Simulation summary

[MS2] Mg5Y3 in I4/mmm: ΔE_f = -0.10 eV per atom
[r2SCAN meta-GGA] Ag5SeO6 in C2/m: ΔE_f = -0.30 eV per atom
[r2SCAN+rVV10] Rb2LaPaTe4 in P2/m: ΔE_f = -1.43 eV per atom
[r2SCAN meta-GGA] NaZnAlN2 in P21/c: ΔE_f = -0.73 eV per atom
[PBEsol+SOC] K2H2Te in C2/c: ΔE_f = -0.60 eV per atom
[r2SCAN meta-GGA] V3Tc3MnRu in R-3m: ΔE_f = -0.34 eV per atom
[rVV10] In3Ga3STe5 in Cm, 2D form, 1 layer thick: ΔE_f = -0.26 eV per atom
[r2SCAN meta-GGA] Ta2N3 in P-4m2: ΔE_f = -1.25 eV per atom
[r2SCAN meta-GGA] Hf3Ni2Pd2P4 in Pm: ΔE_f = -1.02 eV per atom
[r2SCAN meta-GGA] PaTa2B3O12 in Fddd: ΔE_f = -3.01 eV per atom
[TPSS] Ta3Nb3Pt2 in R32, 1 + 1 superlattice (remark: doubtful: it includes the strain energy of another functional's geometry): ΔE_f = -0.40 eV per atom
[r2SCAN meta-GGA] Hf6MnAl2 in P-62m: ΔE_f = -0.23 eV per atom
[BEEF-vdW] ZnGa2GeO6 in P-3m1: ΔE_f = -1.59 eV per atom
[r2SCAN+rVV10] YCu5S4 in Pnma: ΔE_f = -0.74 eV per atom
[HSE06+D3] KMg2SbTe in Pnma: ΔE_f = -0.81 eV per atom
[DFT-LDA] Cd2Y in Fd-3m: ΔE_f = -0.35 eV per atom
[DFT (PBEsol)] Ta5Pt in Cmmm: ΔE_f = -0.24 eV per atom
[r2SCAN meta-GGA] Sr3Pt3Zn8 in Immm: ΔE_f = -0.49 eV per atom
[DFT (PBEsol)] YLuMg2P2O2 in P2/m: ΔE_f = -2.01 eV per atom
[optB86b-vdW] WPt3 in Pmmm (remark: doubtful: it includes the strain energy of another functional's geometry): ΔE_f = -0.24 eV per atom
[rSCAN] Al2SiSe in I-42d: ΔE_f = -0.39 eV per atom
[r2SCAN meta-GGA] CuPaS3 in Cmcm: ΔE_f = -1.36 eV per atom
[r2SCAN meta-GGA] Li3PuS3 in R-3: ΔE_f = -1.72 eV per atom
[r2SCAN meta-GGA] Cs2Hg3F8 in C2/m: ΔE_f = -2.02 eV per atom
[r2SCAN meta-GGA] BaVO2(PO4) in P21/c: ΔE_f = -2.83 eV per atom
[r2SCAN meta-GGA] Li4TiO4 (lithium orthotitanate) in Cmcm: ΔE_f = -2.59 eV per atom
[r2SCAN meta-GGA] Pr2PuN4 in Pbam: ΔE_f = -1.39 eV per atom
[r2SCAN+rVV10] Rb3Ag2PdCl9 in P-3m1: ΔE_f = -1.40 eV per atom
[r2SCAN meta-GGA] D019 Ti3In: ΔE_f = -0.18 eV per atom
[r2SCAN meta-GGA] Y4Ru3 in I-43m: ΔE_f = -0.33 eV per atom
[r2SCAN+rVV10] Y5Sb4As in I4/mmm: ΔE_f = -1.47 eV per atom
[r2SCAN meta-GGA] ZnxNi1−xO (x = 0.875) in P63mc, configurationally random alloy: ΔE_f = -1.53 eV per atom